Cs3In2Bi3 [#63] by r2SCAN+rVV10 -> Fermi-level DOS including spin-orbit effects 0.03 per eV per atom
Nb5Se4(110) on BaMg2Bi2(0001) by r2SCAN+rVV10 (remark: this method failed a lab check: work of separation) -> ideal work of separation (W_sep) 0.75 J m⁻²
KTiBr3 [#1] by r2SCAN+U+rVV10 -> modulus of rigidity 7.3 GPa, tensile modulus 18.9 GPa, Poisson ratio (ν) 0.30, calculated density 3.59 g/cc, hydrostatic bulk modulus 15.7 GPa, universal anisotropy index A^U 0.09
ordered Na0.5Li0.5Cl [#123] by DFT-r2SCAN -> energy above the ground-state hull 34 meV/atom, cohesive energy per atom 3.36 eV atom⁻¹, calculated density 2.13 g/cc
Co2ZrSiGe [Cmme], 2 + 2 superlattice by DFT-PBEsol -> formation energy -0.72 eV atom⁻¹
BeBr2 [Ibam] by HSE06+D3 -> formation energy -1.09 eV atom⁻¹; vs experimental value: formation enthalpy = -353.5 kJ/mol, or -1.221 eV/atom (298.15 K)
strontium borophosphate (SrBPO5) [#154], on the lattice of BaBPO5 by DFT-HSE06 -> theoretical energy band gap 6.92 eV
crystalline Mo/a-Al2O3, interfacial oxygen 2 nm⁻² by DFT-r2SCAN (remark: a learned potential made the glass; this method failed its lab check) -> eWF 4.348 eV
I-42d CuGaS2(110) on Cc Cu2SiS3(010) by r2SCAN+rVV10 with HSE06 band edges -> valence band discontinuity ΔEv (positive if higher in the film) -0.394 eV, conduction band discontinuity ΔEc (positive if higher in the film) -0.717 eV
Eu3Ir4Ge4 [#217] by DFT-r2SCAN -> modulus of rigidity 51.5 GPa, tensile modulus 137 GPa, Poisson ratio (ν) 0.33, calculated density 11.2 g/cc, hydrostatic bulk modulus 132 GPa, universal anisotropy index A^U 0.01
C3H5NO3 [P21/c] by r2SCAN+rVV10 -> slope of Eg versus pressure -103 meV/GPa, theoretical band-gap deformation potential dE_g/d ln V 1.77 eV, theoretical volume deformation potential of the minimum direct band gap 1.78 eV, hydrostatic bulk modulus 17.2 GPa
Co2Pt7 [#162] by BLYP -> N(E) within ~0.2 eV of EF 1.183 states/eV per atom, spin polarization near EF -37.92 %, highest spin magnetic moment among all atomic sites 1.986 μ_B